Computed values

We ran r2SCAN+rVV10 on Ag2CdIBr3 (P1) and found that its volume is 31.7 Å³/atom.

We ran DFT-r2SCAN on LaMnRu (Imma) and found that its colour CIELAB (L*) is 78, its colour CIELAB (a*) is 2, its colour CIELAB (b*) is 0.00 and its colour CIELAB (C*) is 2.

When Cr2PtAu5 (I4/mmm) is calculated with DFT-HSE06, the density of states within about 0.2 eV of the Fermi level is 0.245 states/eV per atom, the spin polarisation near the Fermi level is 42.03 % and the largest spin moment on one atom is 4.136 μB.

We ran DFT-r2SCAN on a single silicon impurity atom in Re2B3 (P63/mmc) and found that its heat of solution of Si on B's site is 0.93 eV, its heat of solution of Si on B's site at saturation is 1.55 eV and its change of volume by one atom of Si on B's site is 8.0 Å³.

We ran DFT-HSE06 on a configurationally random alloy of Y2O2.812Se0.188 (Ia-3) and found that its calculated band gap is 4.20 eV.

When Pr4NdN5 (I4) is calculated with DFT-r2SCAN (remark: 4f levels left out), the energy above hull is 0.0 meV/atom and the density is 7.32 g/cm³.

When paradamite (Zn2(AsO4)(OH)) is calculated with DFT-r2SCAN, the strongest infrared line is 790 cm-1, the strongest infrared line's intensity is 631 km/mol, the total infrared intensity is 4586 km/mol and the highest polar longitudinal frequency is 3602 cm-1.

We ran r2SCAN+U on Li4Cu3Cr3Te2O16 (P1) and found that its sizes of spin moments (with spin-orbit coupling, Cu) is 0.68 μB and its net spin moment (with spin-orbit coupling) is 3.00 μB per formula unit.

When NaScP2S6 (Fdd2) is calculated with DFT-r2SCAN, the bulk over shear modulus is 1.84, the longitudinal sound speed is 3.75 km/s, the transverse sound speed is 2.10 km/s, the mean sound speed is 2.34 km/s, the Debye temperature is 237 K and the minimum lattice thermal conductivity is 0.51 W/(m K).

We ran DFT-HSE06 on L12 Pt3Sn (Pm-3m) (biaxially strained by -0.5% in the (111) plane) and found that its lowest optical phonon at the zone centre (negative if imaginary) is 93.30 cm⁻¹.

We ran DFT-PBEsol on PdPt2CoGe2 (P-6m2) and found that its lattice constant a is 4.185 Å, its lattice constant c is 5.527 Å, its density is 13.88 g/cm³ and its mean distance to the nearest neighbour is 2.509 Å.

We ran DFT-r2SCAN on Y2Ge (Cmcm) and found that its absorption of a small sphere in water (400 to 700 nm) is 16 μm²/μm³ and its absorption of a small sphere in water (700 to 1350 nm) is 5.9 μm²/μm³.